Calculated properties

Compound; Symmetry; System; Theory; Lattice thermal conductivity in its best direction at 300 K by the Boltzmann equation in PBEsol [W/(m K)]; Lattice thermal conductivity in PBEsol at 300 K in the worst direction [W/(m K)]; Ratio of the lattice thermal conductivity in PBEsol at 300 K in the best direction to that in the worst; Mean lattice thermal conductivity with one isotope of each element at 300 K by the Boltzmann equation in PBEsol [W/(m K)]; Mean width of the phonons, as a share of their frequency, at 300 K by the Boltzmann equation in PBEsol [%]; Free path beyond which half of the heat is carried at 300 K by the Boltzmann equation in PBEsol [nm]
AsGeS2Sc; Pmn2_1; temperature: 300; PBEsol; 9.71; 2.23; 4.4; 5.67; 1.3; 35.5